Simulation summary

Calculations on rhombohedral potassium chromium disulfide (R-3m, No. 166) with r²SCAN shifted to the HSE06 gap yield a calculated onset above band gap of 0.44 eV, an onset of direct absorption at 10 per μm of 3.06 eV, a direct absorption at 589 nm of 0.00 per μm and an efficiency of an ideal solar cell 0.5 μm thick by direct absorption of 4.7 %.
With r²SCAN+U shifted to the HSE06 gap, we obtain for triclinic HgMnO3 (P-1, No. 2) a calculated onset above band gap of 0.14 eV, an onset of direct absorption at 10 per μm of 3.00 eV, a direct absorption at 589 nm of 0.00 per μm and an efficiency of an ideal solar cell 0.5 μm thick by direct absorption of 8.6 %.